Computed values

Within r²SCAN+rVV10, black P is found to have a number of electrons in occupied 3p states per P atom of 3.3 and an EF-referenced center of mass of the occupied P 3p partial DOS of -5.14 eV.
Y3RhPt2Al2Sn (Amm2) was studied in DFT (r2SCAN), where its number of electrons in occupied 3p states per Al atom equals 2.2, its EF-referenced center of mass of the occupied Al 3p partial DOS equals -2.80 eV, its number of electrons in occupied 5s states per Sn atom equals 1.3, its EF-referenced center of mass of the occupied Sn 5s partial DOS equals -7.87 eV, its number of electrons in occupied 5p states per Sn atom equals 2.9 and its EF-referenced center of mass of the occupied Sn 5p partial DOS equals -2.97 eV.
Within DFT (r2SCAN), RaPbS2O8 (Pmc21, orthorhombic) is found to have a number of electrons in occupied 6s states per Pb atom of 2.0, a band center ε_6s − E_VBM of occupied Pb states of -4.83 eV, a number of electrons in occupied 6p states per Pb atom of 0.8, a band center ε_6p − E_VBM of occupied Pb states of -3.81 eV, a number of electrons in occupied 3p states per S atom of 1.2 and a band center ε_3p − E_VBM of occupied S states of -5.73 eV.
Ga5Rh6Nb (Immm, orthorhombic) was studied in DFT (r2SCAN), where its number of electrons in occupied 4p states per Ga atom equals 2.1 and its EF-referenced center of mass of the occupied Ga 4p partial DOS equals -4.59 eV.